Computed values

TaPt2Cu [Pmmn] by r2SCAN => cell volume (Z = 2) 118.4 Å³
sodium potassium bromide (NaK3Br4) [Cmmm, no. 65] by r2SCAN => unit cell volume 538.6 Å³, number of formula units Z 2
MgAl2As2Se4 [P-3m1, no. 164] by optB86b-vdW => unit cell volume (9 atoms) 220.8 Å³
Zr5Sn3 [P63/mcm] by r2SCAN => cell volume V 364.5 Å³, number of formula units Z 2, volume per atom 22.78 Å³
rubidium thallium vanadium chloride (RbTl2VCl6) [R-3, no. 148] by r²SCAN+U+rVV10 => conventional cell volume (hexagonal axes) 878.7 Å³, number of formula units Z 3
cadmium magnesium oxide (CdMg3O4) [P3m1, no. 156] by PBEsol => volume of the conventional unit cell 103.4 Å³, number of formula units Z 1
NiAg5 [Cmmm] by MACE-MPA-0 (machine-learned potential) => cell volume V (Z = 2) 202.0 Å³
MgYAg2 [P4/mmm] by r2SCAN => volume of the conventional unit cell (4 atoms) 84.41 Å³
In2PAs [P-4m2] by PET-OMat-S (machine-learned potential) => unit cell volume 112.1 Å³, number of formula units Z 1
vanadium tungsten titanium carbide (V3WTi2C6) [P-3m1, no. 164] by PBEsol => unit-cell volume 112.3 Å³, number of formula units Z 1
Zr4RuAu intermetallic [P4/mmm, no. 123] by PBEsol => conventional cell volume 116.6 Å³, number of atoms in the cell 6
Mo2PtPd3 intermetallic [Pmm2, no. 25] by HSE06 => volume of the conventional unit cell 88.14 Å³, number of atoms in the cell 6
Mg7NiO8 [P4/mmm] by r2SCAN => volume of the conventional unit cell (Z = 1) 147.3 Å³
Ti3Co3GeSi2 [P-62m] by PBE => volume of the conventional unit cell (Z = 1) 119.7 Å³
manganese cobalt silicide (MnCoSi2) [P4/mmm, no. 123] by optPBE-vdW => conventional cell volume (Z = 1) 43.44 Å³
C2ZnN2 [I-42d, no. 122] by PET-OMat-S+D3(BJ) (machine-learned potential) => unit cell volume (40 atoms) 832.0 Å³